Compound & Space group & Functional & Remark & Total spin moment [μB per formula unit] \\
\hline
BaFe2S4 & I422 & r²SCAN & - & 0.00 \\
Zr$_{2}$TiCu$_{2}$In$_{3}$ & Amm2, no. 38 & optB86b-vdW & - & 0.38 \\
LuAgSe$_{2}$ & P2$_{1}$2$_{1}$2$_{1}$, no. 19 & HSE & - & 0.00 \\
CsScZr$_{2}$N$_{4}$ & P6$_{3}$/mmc, no. 194 & r2SCAN+rVV10 & - & 0.00 \\
Mn5CoIn6 & Immm & HSE12s & another spin order may be lower & 22.59 \\
InAlN2 & I-42d & r2SCAN+rVV10 & - & 0.00 \\
C$_{22}$H$_{32}$CoN$_{2}$O$_{10}$ & P1, no. 1 & r2SCAN+rVV10 & - & 3.00 \\
Lu$_{2}$SbSe$_{2}$I$_{5}$ & Pm, no. 6 & rev-vdW-DF2 & - & 0.00 \\
Cs$_{6}$PdGe$_{2}$S$_{8}$ & P$\bar{1}$, no. 2 & rev-vdW-DF2 & - & 0.00 \\
Sc5Ru4Au & P4/mmm & r²SCAN & - & 0.00 \\
Rb(O$_{2}$)$_{3}$ & C2/c, no. 15 & r²SCAN & - & 0.00 \\
NaLiNbBr$_{6}$ & P$\bar{3}$1c, no. 163 & r2SCAN+rVV10 & - & 1.00 \\
CuAu$_{3}$F$_{8}$ & C2/m, no. 12 & r2SCAN+D3(BJ) & - & 0.00 \\
Tl$_{2}$SrPuCl$_{8}$ & P$\bar{1}$, no. 2 & r2SCAN+U & - & 4.00 \\
CaInVF$_{6}$ & P312, no. 149 & PBEsol+SOC & - & 2.00 \\
UO2Cl2 & Pnma & r²SCAN & - & 0.00 \\
Hf$_{2}$CN & P4/mmm, no. 123 & r²SCAN & - & 0.00 \\
CuCdSi$_{3}$As$_{5}$ & P1, no. 1 & r2SCAN+rVV10 & - & 0.00 \\
AgCuF$_{3}$ & P4/mbm, no. 127 & r²SCAN & - & 1.0 \\
ZrCoAs & Pnma, no. 62 & r²SCAN & - & 0.00 \\
Ba$_{3}$GeTe$_{5}$ & I4/mcm, no. 140 & r2SCAN+rVV10 & - & 0.00 \\
La$_{4}$GeS$_{3}$ & I4/mmm, no. 139 & r²SCAN & - & 0.00 \\
BaVO$_{2}$S & P4/mmm, no. 123 & RPBE & another spin order may be lower & 1.00 \\
Pd$_{2}$HfIn & Fm$\bar{3}$m, no. 225 & r2SCAN+D4 & - & 0.00 \\